First-principles data

PBEsol+DMFT at 600 K with a fixed double counting predicts that CoRh2 (Cm) has a smaller of the magnetic-ion shares of the valence and conduction band edge states in DMFT, taken as 0 when no gap exists or a wide band sets it of 0.00 % and an electronic heat capacity coefficient by DMFT of 32.52 mJ/(mol K²). r2SCAN+DMFT at 600 K with a fixed double counting gives TiCoRhIn (F-43m) (double counting: fixed, bands: r2scan, kelvin: 600) a smaller of the magnetic-ion shares of the valence and conduction band edge states in DMFT, taken as 0 when no gap exists or a wide band sets it of 0.00 % and an electronic heat capacity coefficient by DMFT of 21.2 mJ/(mol K²).